Simulation summary

According to r2SCAN+U+rVV10, CoMn2O6 [C2/m] has an intralayer hole effective mass of 2.8 m_e, a hole DOS effective mass of 2.9 m_e, a valence-band effective DOS at room temperature of 1.2e+20 per cm³, a VB1–VB2 splitting in the spin channel of the VBM of 0.08 eV and a depth of the opposite-spin valence-band top below the VBM of 0.20 eV.